{"formula": "cubic Ag₇Ge", "sg": "Fm3̄m, No. 225", "case": "under biaxial strain of +1% in the (001) plane", "xc": "DFT-LDA", "D(E) averaged from about 0.2 eV below to about 0.2 eV above EF [states/eV per atom]": 0.289}
{"formula": "VSn3Se8", "sg": "P-3m1", "xc": "vdW-DF-cx", "net magnetization [μ_B/atom]": 0.10}